Computed values

At the r2SCAN+D3 level, SiH4 in C2/c shows a volume of the unit cell of 248.6 Å³ and a number of formula units Z of 4. At the r²SCAN level, Hf4AsN4Te in P-6m2, hexagonal shows a volume of the unit cell (10 atoms) of 157.5 Å³. At the GGA-PBE level, CdZnSSe in P3m1, trigonal shows a volume of the unit cell of 198.5 Å³ and a number of formula units Z of 2. According to LDA, PdSi in P213 has a volume of the unit cell of 110.5 Å³ and a number of atoms in the cell of 8. At the r2SCAN+rVV10 level, W2S5 in P1, triclinic shows a volume of the unit cell of 1380 Å³ and a number of atoms in the cell of 70. At the PET-OMat-S (machine-learned potential) level, YOs2Si2 in I4/mmm, tetragonal shows a volume of the unit cell of 169.0 Å³ and a number of formula units Z of 2. At the GGA-PBEsol level, TiRe4OsN2 in P3m1, trigonal shows a volume of the unit cell (8 atoms) of 95.52 Å³ and a volume per atom of 11.94 Å³. According to r2SCAN+rVV10, Zr5GaBi2 in Cmcm, orthorhombic has a volume of the unit cell of 717.4 Å³, a number of atoms in the cell of 32 and a volume per atom of 22.42 Å³. At the GGA-PBE level, molybdenum mononitride in Pm-3m, cubic shows a volume of the unit cell of 69.36 Å³ and a number of formula units Z of 3. At the GGA-PBEsol level, AlGaS2Te in Pmm2, orthorhombic shows a volume of the unit cell (20 atoms) of 499.9 Å³ and a volume per atom of 24.99 Å³. At the r²SCAN level, Ag3CuSn4 in P-3m1 shows a volume of the unit cell of 175.6 Å³ and a number of formula units Z of 1. According to r²SCAN, cubic cadmium selenide in F-43m, cubic has a volume of the unit cell of 230.5 Å³, a number of formula units Z of 4 and a volume per atom of 28.81 Å³.